Compound & Space group & Method & Result \\
\hline
monoclinic YTiSi2O7 & C2, no. 5 & r2SCAN+U & elastic constant (C44) 67.0 GPa; elastic constant (C55) 93.7 GPa; elastic constant (C66) 66.4 GPa; elastic constant (C15) -14.4 GPa; elastic constant (C25) 40.2 GPa; elastic constant (C35) 8.8 GPa \\
As2S5 & C2/c & r2SCAN+rVV10 & elastic constant (C44) 2.6 GPa; elastic constant (C55) 13.6 GPa; elastic constant (C66) 4.3 GPa; elastic constant (C15) -5.9 GPa; elastic constant (C25) -1.2 GPa; elastic constant (C35) -13.6 GPa \\
trigonal Sc3CSbN & P-3m1, no. 164 & r²SCAN & elastic constant (C11) 239 GPa; elastic constant (C12) 85.9 GPa; elastic constant (C13) 50.0 GPa; elastic constant (C33) 202 GPa; elastic constant (C44) 61.8 GPa; elastic constant (C14) 1.7 GPa \\
monoclinic TeSe2 & P2, no. 3 & r2SCAN+rVV10 & elastic constant (C11) 74.6 GPa; elastic constant (C12) 21.9 GPa; elastic constant (C13) 22.8 GPa; elastic constant (C22) 25.3 GPa; elastic constant (C23) 8.7 GPa; elastic constant (C33) 25.4 GPa \\
monoclinic CeTi2O6 & C2/c, no. 15 & r²SCAN & elastic constant (C44) 79.9 GPa; elastic constant (C55) 76.4 GPa; elastic constant (C66) 42.5 GPa; elastic constant (C15) -23.1 GPa; elastic constant (C25) -17.7 GPa; elastic constant (C35) -53.2 GPa \\
CoSc7I12 & R-3 & r2SCAN+rVV10 & elastic constant (C15) 1.4 GPa \\